Calculated properties

## BiAl(BO3)2 in C2, (11-1) surface plane
r²SCAN results
surface energy: 0.8 J/m2

## ZnxCd1−xSe (x = 0.1875)/Hg0.1875Zn0.0625Cd0.3125Mg0.4375S0.75Se0.25 interface on a (001) InP substrate
HSE06 + spin-orbit coupling results
electron barrier from the first layer into the second: 0.265 eV
hole barrier from the first layer into the second: 0.569 eV
calculated first layer's gap: 1.46 eV
calculated second layer's gap: 2.29 eV